1. orthorhombic ScMnPb in Pnma: vdW-DF-cx net spin moment 0.0 μ_B/atom